Compound, Symmetry, Method, Result
KHAs₂O₆, No. 14, r²SCAN, high-frequency dielectric constant ε∞ 2.73; ε_ionic 3.90; refractive index n 1.65; birefringence Δn 0.055; R (below Eg) 0.061; electronic contribution to the polarizability 11.7 Å³ per formula unit
PdH6C4O4, P21/m, HSE, high-frequency dielectric constant ε∞ 2.62; refractive index n 1.62; birefringence Δn 0.096; R (below Eg) 0.056; electronic contribution to the polarizability 13.6 Å³ per formula unit